compound	space group	functional	remark	result
Mn2 Nb1 Pt1	P4/mmm, no. 123	r2SCAN meta-GGA	-	real part of the dielectric function at 633 nm 6.4; imaginary part of the dielectric function at 633 nm 29
Zr3Co2Ir	Cmmm	r2SCAN meta-GGA	-	elastic tensor component C44 69.1 GPa; elastic tensor component C55 71.6 GPa; elastic tensor component C66 71.4 GPa
ML molybdenum ditelluride/hafnium(0001)	-	r2SCAN+rVV10 with HSE06 band edges	this method failed a lab check: a barrier's change between two contacts, against spectra	electron Schottky barrier 0.622 eV; hole Schottky barrier 0.754 eV
Be1 Te2 Zn1	I-42d, no. 122	r2SCAN+rVV10 and r2SCAN	-	elastic tensor component C11 87.6 GPa; elastic tensor component C12 42.0 GPa; elastic tensor component C13 41.5 GPa; elastic tensor component C33 84.8 GPa; elastic tensor component C44 42.3 GPa; elastic tensor component C66 42.8 GPa